Calculated properties

1. cubic GaSe (F-43m, No. 216): M06-SX computed band gap 0.00 eV; vs expt.: GaSe (phase not stated): band gap 2.0 eV